Li2GdIn in Fm-3m, No. 225; PBE; unit cell volume (Z = 4): 331.2 Å³
InSb3SeTe5 in Cm, No. 8; PBE+D3(BJ); cell volume V: 595.2 Å³; number of atoms in the cell: 20; volume per atom: 29.76 Å³
YCrAsS in P4/nmm, No. 129; PBEsol; volume of the conventional unit cell (8 atoms): 158.4 Å³; volume per atom: 19.80 Å³
ScFeRhGe in F-43m; r2SCAN; volume of the conventional unit cell (Z = 4): 232.3 Å³
La2ScAu in P4mm, No. 99; PBEsol; cell volume V: 105.7 Å³; number of formula units Z: 1
AuSeO3 in P-1, No. 2; r2SCAN; unit cell volume (10 atoms): 162.6 Å³; volume per atom: 16.26 Å³
YScTe2 in P-3m1, No. 164; r2SCAN+rVV10; unit cell volume (Z = 1): 109.3 Å³
beta-CsBiS2 in P21/c; r2SCAN+rVV10; unit cell volume (16 atoms): 531.8 Å³
Sr2BiTaO6 in P2_1/c, No. 14; vdW-DF-C09; volume of the unit cell (20 atoms): 297.1 Å³
pseudobrookite-type Ga2TiO5; PBEsol; unit cell volume (32 atoms): 356.5 Å³
Ca4Au in Pm-3m, No. 221; HSE06; unit cell volume: 199.5 Å³; number of atoms in the cell: 5
TaW2MoN4 in P-6m2; r2SCAN; cell volume V: 81.76 Å³; number of formula units Z: 1
CuAl2 (copper dialuminide) in I4/mmm, No. 139; r2SCAN+rVV10; unit cell volume: 84.59 Å³; number of atoms in the cell: 6
CaTiO3 (calcium titanium oxide) in Pm-3m, No. 221; PET-OMat-S+D3(BJ) (machine-learned potential); unit cell volume (5 atoms): 57.60 Å³; volume per atom: 11.52 Å³
NbWMo2 in P4/mmm, No. 123; PET-OMAD-S (machine-learned potential); conventional cell volume: 63.50 Å³; number of formula units Z: 1
LaRh3Ga2 in P6/mmm, No. 191; PBE; cell volume V (Z = 1): 107.3 Å³; volume per atom: 17.88 Å³
CrMoN2 in P-3m1, No. 164; r2SCAN; unit cell volume (4 atoms): 36.07 Å³; volume per atom: 9.018 Å³
Cu2BeHfTe4 in P-42m, No. 111; r2SCAN; cell volume V: 213.4 Å³; number of formula units Z: 1
BeSc2Te4 in Fd-3m, No. 227; r2SCAN+rVV10; unit cell volume (Z = 8): 1545 Å³
Sc2InAlO6 in R3, No. 146; r2SCAN; cell volume (hexagonal axes): 332.2 Å³; number of formula units Z: 3
NiCu in P4/nmm, No. 129; PBEsol; cell volume V: 43.52 Å³; number of atoms in the cell: 4
NaMgZnBO3Br2 in R3, No. 146; LDA+U; volume of the conventional unit cell (hexagonal axes, 27 atoms): 532.7 Å³
V4Pd5 in I4/mmm, No. 139; MACE-MPA-0 (machine-learned potential); unit cell volume (Z = 2): 261.5 Å³; volume per atom: 14.53 Å³
Ba2PbSc4O9 in R-3m; r2SCAN; unit cell volume (hexagonal axes): 688.5 Å³; number of atoms in the cell: 48